First-principles data

| Formula | Space group | Method | Result |
|---|---|---|---|
| AgIn4Sn | Fddd | r2SCAN | energy above the ground-state hull 92 meV atom⁻¹; cohesive energy 2.56 eV atom⁻¹; total density of states (TDOS) at EF 0.43 per eV per atom; unrenormalised electronic heat capacity coefficient 6.06 mJ/(mol K²); mass density 7.60 g/cm³; heat of formation with spin-orbit effects included 0.060 eV atom⁻¹ |
| Co1 Cr1 Ir3 | #2 | r2SCAN | energy above the ground-state hull 122 meV atom⁻¹; cohesive energy 5.99 eV atom⁻¹; total density of states (TDOS) at EF 0.72 per eV per atom; unrenormalised electronic heat capacity coefficient 8.45 mJ/(mol K²); mass density 17.18 g/cm³; heat of formation with spin-orbit effects included -0.082 eV atom⁻¹ |
| MgMoPd6 | P4/mmm | r2SCAN | energy above the ground-state hull 0.0 meV atom⁻¹; cohesive energy 4.29 eV atom⁻¹; total density of states (TDOS) at EF 0.26 per eV per atom; unrenormalised electronic heat capacity coefficient 4.80 mJ/(mol K²); mass density 10.54 g/cm³ |
| Ti2ZnGa | P4/mmm | r2SCAN | energy above the ground-state hull 37 meV atom⁻¹; cohesive energy 3.81 eV atom⁻¹; total density of states (TDOS) at EF 0.38 per eV per atom; unrenormalised electronic heat capacity coefficient 3.56 mJ/(mol K²); mass density 6.17 g/cm³ |
| Cr2 Eu2 O7 | #12 | r2SCAN+U | energy above the ground-state hull 125 meV atom⁻¹; total density of states (TDOS) at EF 0.84 per eV per atom; unrenormalised electronic heat capacity coefficient 21.9 mJ/(mol K²); mass density 5.18 g/cm³ |
| Au3 La1 | #194 | r2SCAN | energy above the ground-state hull 36 meV atom⁻¹; cohesive energy 4.29 eV atom⁻¹; total density of states (TDOS) at EF 0.36 per eV per atom; unrenormalised electronic heat capacity coefficient 3.40 mJ/(mol K²); mass density 13.35 g/cm³; heat of formation with spin-orbit effects included -0.727 eV atom⁻¹ |
| Ca2 Ir1 Ni3 Si4 | #115 | r2SCAN | energy above the ground-state hull 10 meV atom⁻¹; cohesive energy 5.13 eV atom⁻¹; total density of states (TDOS) at EF 0.36 per eV per atom; unrenormalised electronic heat capacity coefficient 8.5 mJ/(mol K²); mass density 6.12 g/cm³; heat of formation with spin-orbit effects included -0.732 eV atom⁻¹ |
| La4Ag3Au | Pm | r2SCAN | energy above the ground-state hull 0.0 meV atom⁻¹; cohesive energy 3.90 eV atom⁻¹; total density of states (TDOS) at EF 0.65 per eV per atom; unrenormalised electronic heat capacity coefficient 12.24 mJ/(mol K²); mass density 7.87 g/cm³; heat of formation with spin-orbit effects included -0.437 eV atom⁻¹ |
| Pa2O2Se | P-3m1 | r2SCAN | energy above the ground-state hull 0.0 meV atom⁻¹; cohesive energy 7.04 eV atom⁻¹; total density of states (TDOS) at EF 0.71 per eV per atom; unrenormalised electronic heat capacity coefficient 8.35 mJ/(mol K²); mass density 10.63 g/cm³; heat of formation with spin-orbit effects included -2.865 eV atom⁻¹ |
| Ca2MnPt3Ga4 | P-4m2 | r2SCAN | energy above the ground-state hull 28 meV atom⁻¹; cohesive energy 4.40 eV atom⁻¹; total density of states (TDOS) at EF 0.47 per eV per atom; unrenormalised electronic heat capacity coefficient 11.0 mJ/(mol K²); mass density 8.86 g/cm³; heat of formation with spin-orbit effects included -0.802 eV atom⁻¹ |
| Se1 Sn1 Te1 | #31 | r2SCAN+rVV10 | energy above the ground-state hull 45 meV atom⁻¹; cohesive energy 3.16 eV atom⁻¹; total density of states (TDOS) at EF 0.11 per eV per atom; unrenormalised electronic heat capacity coefficient 0.78 mJ/(mol K²); mass density 6.11 g/cm³; heat of formation with spin-orbit effects included -0.272 eV atom⁻¹ |
| CsBeP | P4/nmm | r2SCAN+rVV10 | energy above the ground-state hull 157 meV atom⁻¹; cohesive energy 3.20 eV atom⁻¹; total density of states (TDOS) at EF 0.33 per eV per atom; unrenormalised electronic heat capacity coefficient 2.34 mJ/(mol K²); mass density 3.16 g/cm³ |
| Bi1 N2 Sc3 | #194 | r2SCAN | energy above the ground-state hull 160 meV atom⁻¹; cohesive energy 5.57 eV atom⁻¹; total density of states (TDOS) at EF 0.39 per eV per atom; unrenormalised electronic heat capacity coefficient 5.58 mJ/(mol K²); mass density 6.66 g/cm³; heat of formation with spin-orbit effects included -1.564 eV atom⁻¹ |
| Ba2 N1 O3 Re1 | #63 | r2SCAN | energy above the ground-state hull 0.0 meV atom⁻¹; cohesive energy 5.73 eV atom⁻¹; total density of states (TDOS) at EF 0.32 per eV per atom; unrenormalised electronic heat capacity coefficient 5.25 mJ/(mol K²); mass density 8.07 g/cm³; heat of formation with spin-orbit effects included -2.163 eV atom⁻¹ |
| Pd5Pt2 | C2/m | r2SCAN | energy above the ground-state hull 8 meV atom⁻¹; cohesive energy 4.57 eV atom⁻¹; total density of states (TDOS) at EF 1.41 per eV per atom; unrenormalised electronic heat capacity coefficient 23.24 mJ/(mol K²); mass density 14.54 g/cm³; heat of formation with spin-orbit effects included -0.027 eV atom⁻¹ |
| Ga2 Mg13 | #2 | r2SCAN | energy above the ground-state hull 60 meV atom⁻¹; cohesive energy 1.87 eV atom⁻¹; total density of states (TDOS) at EF 0.36 per eV per atom; unrenormalised electronic heat capacity coefficient 12.8 mJ/(mol K²); mass density 2.30 g/cm³ |
| BaAg2Zn4 | I4/mmm | r2SCAN | energy above the ground-state hull 108 meV atom⁻¹; cohesive energy 2.07 eV atom⁻¹; total density of states (TDOS) at EF 0.28 per eV per atom; unrenormalised electronic heat capacity coefficient 4.69 mJ/(mol K²); mass density 7.54 g/cm³ |
| C1 Ce2 Ge2 Tc2 | #12 | r2SCAN | energy above the ground-state hull 0.0 meV atom⁻¹; cohesive energy 5.75 eV atom⁻¹; total density of states (TDOS) at EF 0.75 per eV per atom; unrenormalised electronic heat capacity coefficient 12.46 mJ/(mol K²); mass density 7.89 g/cm³ |
| B6 Co12 Sr1 | #166 | r2SCAN | energy above the ground-state hull 22 meV atom⁻¹; cohesive energy 5.21 eV atom⁻¹; total density of states (TDOS) at EF 0.47 per eV per atom; unrenormalised electronic heat capacity coefficient 21.3 mJ/(mol K²); mass density 7.50 g/cm³ |
| Ag1 Cu3 La3 | #12 | r2SCAN | energy above the ground-state hull 41 meV atom⁻¹; cohesive energy 3.93 eV atom⁻¹; total density of states (TDOS) at EF 0.77 per eV per atom; unrenormalised electronic heat capacity coefficient 12.67 mJ/(mol K²); mass density 7.09 g/cm³ |
| Hf3 Mn1 N8 Sc3 | #166 | r2SCAN | energy above the ground-state hull 49 meV atom⁻¹; cohesive energy 6.63 eV atom⁻¹; total density of states (TDOS) at EF 0.11 per eV per atom; unrenormalised electronic heat capacity coefficient 4.1 mJ/(mol K²); mass density 7.93 g/cm³; heat of formation with spin-orbit effects included -1.782 eV atom⁻¹ |
| Ni1 Zn2 | #123 | r2SCAN | energy above the ground-state hull 37 meV atom⁻¹; cohesive energy 2.72 eV atom⁻¹; total density of states (TDOS) at EF 0.33 per eV per atom; unrenormalised electronic heat capacity coefficient 2.31 mJ/(mol K²); mass density 7.20 g/cm³ |
| Al4 Nb1 Y1 | #216 | r2SCAN | energy above the ground-state hull 85 meV atom⁻¹; cohesive energy 4.59 eV atom⁻¹; total density of states (TDOS) at EF 0.09 per eV per atom; unrenormalised electronic heat capacity coefficient 1.20 mJ/(mol K²); mass density 4.49 g/cm³ |
| N1 V2 Zn1 | #194 | r2SCAN | energy above the ground-state hull 64 meV atom⁻¹; cohesive energy 4.66 eV atom⁻¹; total density of states (TDOS) at EF 0.45 per eV per atom; unrenormalised electronic heat capacity coefficient 4.24 mJ/(mol K²); mass density 6.49 g/cm³ |
| Al2 Sr1 Zn1 | #63 | r2SCAN | energy above the ground-state hull 63 meV atom⁻¹; cohesive energy 2.87 eV atom⁻¹; total density of states (TDOS) at EF 0.30 per eV per atom; unrenormalised electronic heat capacity coefficient 2.80 mJ/(mol K²); mass density 3.78 g/cm³ |
| CrNi2Rh | Pmm2 | r2SCAN | energy above the ground-state hull 71 meV atom⁻¹; cohesive energy 4.56 eV atom⁻¹; total density of states (TDOS) at EF 0.98 per eV per atom; unrenormalised electronic heat capacity coefficient 9.28 mJ/(mol K²); mass density 9.50 g/cm³ |
| Al3 Cu4 Zn1 | #51 | r2SCAN | energy above the ground-state hull 27 meV atom⁻¹; cohesive energy 3.67 eV atom⁻¹; total density of states (TDOS) at EF 0.19 per eV per atom; unrenormalised electronic heat capacity coefficient 3.60 mJ/(mol K²); mass density 6.48 g/cm³ |
| Au3 Pd4 Pt1 | #139 | r2SCAN | energy above the ground-state hull 34 meV atom⁻¹; cohesive energy 4.10 eV atom⁻¹; total density of states (TDOS) at EF 0.69 per eV per atom; unrenormalised electronic heat capacity coefficient 13.04 mJ/(mol K²); mass density 15.82 g/cm³; heat of formation with spin-orbit effects included -0.070 eV atom⁻¹ |
| AgSn2SeS3 | R-3m | r2SCAN+rVV10 | energy above the ground-state hull 54 meV atom⁻¹; cohesive energy 3.53 eV atom⁻¹; total density of states (TDOS) at EF 0.43 per eV per atom; unrenormalised electronic heat capacity coefficient 7.00 mJ/(mol K²); mass density 5.19 g/cm³; heat of formation with spin-orbit effects included -0.377 eV atom⁻¹ |
| Cu1 Mn1 Pt4 | #11 | r2SCAN | energy above the ground-state hull 43 meV atom⁻¹; cohesive energy 5.34 eV atom⁻¹; total density of states (TDOS) at EF 0.62 per eV per atom; unrenormalised electronic heat capacity coefficient 8.82 mJ/(mol K²); mass density 17.1 g/cm³; heat of formation with spin-orbit effects included -0.345 eV atom⁻¹ |
| Ir1 Mn1 P2 Sr1 | #119 | r2SCAN | energy above the ground-state hull 98 meV atom⁻¹; cohesive energy 4.70 eV atom⁻¹; total density of states (TDOS) at EF 0.28 per eV per atom; unrenormalised electronic heat capacity coefficient 3.30 mJ/(mol K²); mass density 7.10 g/cm³; heat of formation with spin-orbit effects included -0.911 eV atom⁻¹ |
| Co5 Cu1 | #38 | r2SCAN | energy above the ground-state hull 76 meV atom⁻¹; cohesive energy 4.51 eV atom⁻¹; total density of states (TDOS) at EF 0.68 per eV per atom; unrenormalised electronic heat capacity coefficient 9.60 mJ/(mol K²); mass density 9.18 g/cm³ |